DFT results

crystal	space group	case	method	remark	result	experimental value
PdGeS3	C2/m	Pd vacancy	HSE06	-	transition level above valence band (-1/-2) 1.32 eV; transition level below conduction band (-1/-2) 0.91 eV	-
glassy Si-Sr-O-N (cation ratio Si:Sr = 69:31, N/(N+O) = 0.3)	-	-	r²SCAN	a learned potential made the glass	static dielectric constant 9.111	-
ordered Zr0.5Ti0.5NiGe2	P4mm, no. 99	-	HSE06	-	lowest optical phonon at the zone centre (negative if imaginary) 94.37 cm⁻¹	-
Ti2Ta2In	I4/mmm, no. 139	-	PBEsol + SOC	-	plasma energy 4.4 eV; root mean square Fermi speed 0.37 ×10⁶ m/s; coupling weighted logarithmic mean phonon energy 15 meV; coupling weighted root mean square phonon energy 18 meV; lambda times mean square phonon energy 170 meV²; phonon energy below which half of lambda lies 15 meV	-
calcium fluoride	Fm-3m, no. 225	at 300 K	r²SCAN	-	lattice thermal conductivity 11 W/(m K); isotopically pure lattice thermal conductivity 11 W/(m K); lattice thermal conductivity in 100 nm grains 8.8 W/(m K); lattice thermal diffusivity 4.1 mm²/s; isochoric heat capacity 2.70 MJ/(m³ K); heat capacity weighted anharmonic linewidth percent of frequency 2.6	thermal conductivity = 9.7 W/(m K)
Rb2SrNp2O7	I4/mmm	-	r²SCAN	-	electron mass (in the ab plane) 1.6 m_e	-
Zr2SnC MAX phase	P63/mmc	-	r2SCAN+rVV10, corrected for spin-orbit coupling	-	energy of formation -0.92 eV per atom	-
RuCo3GeSi3	R3, no. 146	-3% biaxial strain in the (0001) plane	r²SCAN	-	density of states within about 0.2 eV of the Fermi level 0.307 states/eV per atom; spin polarisation near the Fermi level -55.97 %; largest spin moment on one atom 0.403 μB	-
film of antifluorite Be2C (111) on SiC (111)B (F-43m)	-	-	r2SCAN+rVV10	-	work of separation 2.70 J/m²; shortest distance across 1.75 Å; interface dipole 0.133 eV	-
YAgZn11	C2/m, no. 12	-	r²SCAN	-	unscreened plasma energy of free electrons 5.74 eV; least unscreened plasma energy over polarisations 5.10 eV; lowest plasmon 12.03 eV; plasmonic quality −ε1/ε2 at 633 nm 0.25; sunlight absorbed by an opaque piece 30 %; daylight through a 10 nm film 15 %	-
La2MgPd	P4/mmm, no. 123	-	r²SCAN	-	volume 28.2 Å³ per atom	-
Ag2Ga3Sn3	C222, no. 21	-	r2SCAN+SOC	-	density of states within about 0.4 eV of the Fermi level 0.367 states/eV per atom	-